Calculated properties

DFT (r2SCAN) predicts that TiInCu3Se4 (space group P21/m, No. 11) has a Ti–Se nearest-neighbor distance of 2.35 Å, a Cu–Se nearest-neighbor distance of 2.42 Å and an In–Se nearest-neighbor distance of 3.07 Å. DFT (r2SCAN) predicts that Hf4CN3 (space group Pm-3m, No. 221) has a Hf–C nearest-neighbor distance of 2.28 Å and a Hf–N nearest-neighbor distance of 2.28 Å. DFT (r2SCAN) gives ThAsS (space group P4/nmm, No. 129) a nearest-neighbour As–As distance of 2.85 Å and a Th–S nearest-neighbor distance of 2.94 Å. r2SCAN+U predicts that cubic lanthanum titanium trioxide has a Ti–O nearest-neighbor distance of 1.97 Å and a La–O nearest-neighbor distance of 2.79 Å. DFT (r2SCAN) gives Pd3CoLa2Ge4 (space group P4mm, No. 99) a Co–Ge nearest-neighbor distance of 2.35 Å, a Pd–Ge nearest-neighbor distance of 2.51 Å, a La–Ge nearest-neighbor distance of 3.16 Å and a La–Pd nearest-neighbor distance of 3.31 Å. DFT (r2SCAN) gives V4Pd5Pt4 (space group I4/m) a V–Pt nearest-neighbor distance of 2.65 Å, a V–Pd nearest-neighbor distance of 2.66 Å and a nearest-neighbour Pd–Pd distance of 2.71 Å. DFT (r2SCAN) gives SnTlRh3S2 (space group R-3m, No. 166) a Rh–S nearest-neighbor distance of 2.30 Å, a Rh–Sn nearest-neighbor distance of 2.82 Å and a Rh–Tl nearest-neighbor distance of 2.83 Å. r2SCAN+U gives Mn2CaO4 (space group P21/m, No. 11) a Mn–O nearest-neighbor distance of 1.90 Å and a Ca–O nearest-neighbor distance of 2.29 Å. r2SCAN+U predicts that RhCe4Br5 (space group C2/m, No. 12) has a Ce–Rh nearest-neighbor distance of 2.77 Å and a Ce–Br nearest-neighbor distance of 3.02 Å. DFT (r2SCAN) predicts that PdNi2Ti3 (space group P4/mmm, No. 123) has a Ti–Ni nearest-neighbor distance of 2.51 Å and a Ti–Pd nearest-neighbor distance of 2.78 Å. DFT (r2SCAN) gives GaZnBa (space group C2/m, No. 12) a Zn–Ga nearest-neighbor distance of 2.58 Å and a Ba–Ga nearest-neighbor distance of 3.46 Å. DFT (r2SCAN) predicts that RhFe4 (space group C2/m, No. 12) has a nearest-neighbour Fe–Fe distance of 2.45 Å and a Fe–Rh nearest-neighbor distance of 2.53 Å. DFT (r2SCAN) predicts that Co15Fe2Zr2 (space group R-3m, No. 166) has a nearest-neighbour Co–Co distance of 2.34 Å, a nearest-neighbour Fe–Fe distance of 2.39 Å and a Zr–Co nearest-neighbor distance of 2.83 Å. r2SCAN+rVV10 gives AlNi5Te2 (space group I4/mmm, No. 139) a Ni–Al nearest-neighbor distance of 2.47 Å, a nearest-neighbour Ni–Ni distance of 2.47 Å and a Ni–Te nearest-neighbor distance of 2.48 Å. DFT (r2SCAN) predicts that BaBe2B2O6 (space group C2/c, No. 15) has a B–O nearest-neighbor distance of 1.37 Å, a Be–O nearest-neighbor distance of 1.61 Å and a Ba–O nearest-neighbor distance of 2.78 Å. DFT (r2SCAN) gives GaZn4Au (space group Imma, No. 74) a nearest-neighbour Zn–Zn distance of 2.57 Å, a Zn–Ga nearest-neighbor distance of 2.60 Å and an Au–Zn nearest-neighbor distance of 2.63 Å. DFT (r2SCAN) predicts that SnMoNb2 (space group P42/mmc, No. 131) has a nearest-neighbour Nb–Nb distance of 2.60 Å, a nearest-neighbour Mo–Mo distance of 2.62 Å and a Nb–Sn nearest-neighbor distance of 2.92 Å. DFT (r2SCAN) gives PtIrBa6 (space group R-3, No. 148) a Ba–Ir nearest-neighbor distance of 3.08 Å and a Ba–Pt nearest-neighbor distance of 3.18 Å. r2SCAN+rVV10 gives C6H12CuN4OS2 (space group Cc, No. 9) an O–H nearest-neighbor distance of 0.98 Å, a N–H nearest-neighbor distance of 1.02 Å, a C–H nearest-neighbor distance of 1.09 Å, a C–N nearest-neighbor distance of 1.17 Å, a C–S nearest-neighbor distance of 1.62 Å and a Cu–N nearest-neighbor distance of 1.93 Å. DFT (r2SCAN) predicts that SnNbScC (space group P-3m1, No. 164) has a Nb–C nearest-neighbor distance of 2.22 Å, a Sc–C nearest-neighbor distance of 2.26 Å and a Nb–Sn nearest-neighbor distance of 3.00 Å. r2SCAN+rVV10 predicts that Os3H2C8O8S2 (space group C2/c) has a C–O nearest-neighbor distance of 1.14 Å, an Os–H nearest-neighbor distance of 1.75 Å, an Os–C nearest-neighbor distance of 1.88 Å and an Os–S nearest-neighbor distance of 2.43 Å. DFT (r2SCAN) predicts that Mg3Pd7Si4 (space group C2/m) has a Pd–Si nearest-neighbor distance of 2.33 Å, a Mg–Pd nearest-neighbor distance of 2.82 Å and a Mg–Si nearest-neighbor distance of 2.84 Å. DFT (r2SCAN) predicts that Ni17Lu2 (space group P63/mmc, No. 194) has a nearest-neighbour Ni–Ni distance of 2.32 Å and a Lu–Ni nearest-neighbor distance of 2.78 Å. DFT (r2SCAN) predicts that CuPt6Ni (space group C2/m, No. 12) has a Ni–Pt nearest-neighbor distance of 2.69 Å and a Pt–Cu nearest-neighbor distance of 2.71 Å.